Task: estimate the r²SCAN+rVV10 result for CaCd2As2 (P-3m1).
Answer: magnetic moment per atom 0.00 μB/atom